Within vdW-DF3-opt2, SrPbGe2O6 (Fm-3m, no. 225) is found to have a volume of the unit cell of 453.8 Å³ and a number of atoms in the cell of 40.